hexagonal ScSn6V6 (P6/mmm) / r2SCAN / DOS at the Fermi level: 0.30 per eV per atom
orthorhombic PbSi3Zr2 (Pmmn) / r2SCAN / magnetic moment per atom: 0.00 Bohr magnetons per atom
monoclinic O6SbScSr2 (P2_1/c), (010) face, outermost layer 2 O, subsurface Sr2ScSbO2 / r2SCAN / surface formation energy: 1.51 J/m2
tetragonal FNa5Nd4O16Si4 (I-4), V_Na defect, 2a site at (0, 0, 0) / r2SCAN with HSE06 band edges (remark: further charges may be stable; 4f levels left out) / (0/−) acceptor level above the valence band: 1.30 eV / (0/−) acceptor level below the conduction band: 5.02 eV
monoclinic ordered GaTa0.5Nb0.5O4 (P2) / HSE06 / effective mass of electrons: 1.01 m0
Na2ZnU2(C2O4)6·4H2O (P-1) / r2SCAN+U / EFG Vzz (Na): 1.08 ×10²¹ V/m² / η of the EFG at Na: 0.70 / magnitude of the Na quadrupole coupling constant: 2.71 MHz / Na NQR frequency ν_NQR (highest line): 1.46 MHz / EFG Vzz (Zn): 2.40 ×10²¹ V/m² / η of the EFG at Zn: 0.65
monoclinic CsScTe3 (Cc) / r2SCAN+rVV10 / magnetic moment per atom: 0.00 Bohr magnetons per atom
hexagonal Cl4ErH2Pr (P-6m2), Pr_i defect / r2SCAN+rVV10 with HSE06 band edges (remark: 4f levels left out) / (2+/+) double donor level above the valence band: 3.50 eV / (2+/+) double donor level below the conduction band: 1.50 eV / (+/0) donor level above the valence band: 4.10 eV / (+/0) donor level below the conduction band: 0.90 eV
monoclinic Cs2Li2Te4Th (C2/m), at a temperature of 300 K / r2SCAN+rVV10 / 3rd-order/2nd-order force ratio in percent for thermal displacements with classical statistics: 24 / percentage share of four-phonon interactions in the scattering of heat-conducting phonons: 11 / percentage of κ_lat carried by phonon coherences: 5
WO(AsO4) (C2/c) / r2SCAN+U / W 5d PDOS per atom integrated over occupied states: 3.2 / VBM-referenced center of mass of the occupied W 5d partial DOS: -5.18 eV / As 4s PDOS per atom integrated over occupied states: 0.5 / VBM-referenced center of mass of the occupied As 4s partial DOS: -10.73 eV / As 4p PDOS per atom integrated over occupied states: 1.1 / VBM-referenced center of mass of the occupied As 4p partial DOS: -6.78 eV
triclinic InSe3 (P1) / r2SCAN and r2SCAN+rVV10 (remark: signs depend on the cell's orientation) / electro-optic coefficient r32: 3.23 pm/V / electro-optic coefficient r21: -3.19 pm/V / electro-optic coefficient r23: -2.93 pm/V / electro-optic coefficient r53: -2.92 pm/V / electro-optic coefficient r61: 2.40 pm/V / electro-optic coefficient r13: -2.22 pm/V
monoclinic Hf2OZr (Cc) / r2SCAN / bulk modulus B0: 152 GPa